Computed values

formula	symmetry	functional	result
YBiIrO6 (yttrium bismuth iridium oxide)	P-31c, no. 163	DFT-r2SCAN	Curie-Weiss temperature θCW -309 K
Er6Mn23	Fm-3m	DFT-r2SCAN	total magnetization excluding 4f moments 34.83 μB per formula unit; magnetisation excluding the 4f contribution 0.80 T; spin polarization P at EF (%, excl. 4f moments) 77